First-principles data

* CuAl2PS2 (I-4m2): WC unit cell volume (Z = 2) 230.1 Å³, volume per atom 19.17 Å³